Task: estimate the PBEsol result for Pb<sub>2</sub>Sn<sub>2</sub>S<sub>3</sub>Se in Cm.
Answer: average distance d<sub>avg</sub> from Pb to the 6 nearest atoms 2.964 Å and average distance d<sub>avg</sub> from Sn to the 6 nearest atoms 2.911 Å